## CsPt(PO4)2 (R-3)
DFT (r2SCAN) results
unsigned on-site spin magnetic moment (Pt, w/ SOC): 0.15 μ_B
total spin mag. moment incl. SO coupling: 0.64 μB per formula unit

## ZrTa2C2 (R-3m, #166)
DFT (r2SCAN) results
mean atomic volume: 13 A^3/atom

## KEuVSe4 (P21/m)
r2SCAN+rVV10 results
average atomic basin volume of potassium from Bader analysis: 21.5 Å3
average atomic basin volume of europium from Bader analysis: 20.2 Å3
average atomic basin volume of vanadium from Bader analysis: 10.6 Å3
average atomic basin volume of selenium from Bader analysis: 36.2 Å3

## RbAlP (C2/m, #12), ε_[010] = -1.6%, uniaxial
GLLB-SC results
electron band mass: 0.55 m_0

## barium zirconate (R-3c, #167), H interstitial, growth conditions most conducive to defect formation
r2SCAN with HSE06 band edges results
formation energy (charge +1, Fermi level at VBM): -1.40 eV
formation energy (charge -1, Fermi level at VBM): 6.41 eV

## La3Pd4Al4 (Immm, #71)
DFT (r2SCAN) results
free-carrier plasma energy without interband screening: 3.54 eV
smallest principal value of unscreened ħω_p: 3.29 eV
energy of the lowest-lying plasmon: 12.98 eV
plasmonic FOM (−Re ε/Im ε) at 633 nm: 0.16
solar absorptance of an opaque sample: 42 %
visible transmittance T_vis at a film thickness of 10 nm: 26 %

## CeBr3Cl (C2/m)
r2SCAN+rVV10 shifted to the HSE06 gap results
long-wavelength limit of the optical refractive index n∞: 2.23
ion-clamped dielectric constant: 4.97
real refractive index (589 nm): 3.09
optical birefringence (λ → ∞): 0.203
birefringence Δn at 589 nm: 0.600
absorption threshold for vertical transitions at α = 1 μm⁻¹: 1.99 eV

## BaSeF6 (R-3m)
DFT (r2SCAN) results
E_hull: 44 meV per atom
cohesive energy Ec: 3.90 eV/atom
theoretical density: 4.61 g/cm3